Simulation summary

[r2SCAN+U] Mn2Sb2O7 (space group Fd-3m, No. 227), at a temperature of 300 K: third-order force as a percentage of the second-order force for classical thermal displacements = 13, four-phonon percentage of the total scattering rate of heat-carrying phonons = 24, percentage contribution of tunneling to thermal conductivity = 29
[r2SCAN+rVV10] chalcopyrite ZnSnAs2 (space group I-42d), at 600 K: third-order force as a percentage of the second-order force for classical thermal displacements = 25, four-phonon percentage of the total scattering rate of heat-carrying phonons = 21, percentage contribution of tunneling to thermal conductivity = 3